r2SCAN with HSE06 band edges gives Li$_{Be}$ in ZnBeSi$_2$N$_4$ in I$\bar{4}$ (at the defect's most favorable μ limit) (remark: further charges may be stable) a formation energy with the Fermi level at midgap of 0.87 eV. hybrid DFT (HSE06) predicts that ScIn2AlN4 in Cmmm (at 4.5 GPa) has an average volume per atom of 11.0 A^3/atom. DFT (r2SCAN) gives BaMgZnSe$_3$ in Cmcm an ε$_s$ of 14.5. DFT (r2SCAN) gives ZrNiIn2 in Cmcm a theoretical band gap E$_g$ of 0.00 eV.